First-principles data

At the r2SCAN level, Cu₄Pt₇Rh (P3̄m1, No. 164) shows a minimum Pt–Cu interatomic distance of 2.63 Å and a dNN(Rh–Rh) of 2.72 Å.
According to r2SCAN, CdSrAs₂O₇ (P1̄, No. 2) has a minimum As–O interatomic distance of 1.66 Å, a minimum Cd–O interatomic distance of 2.25 Å and a minimum Sr–O interatomic distance of 2.52 Å.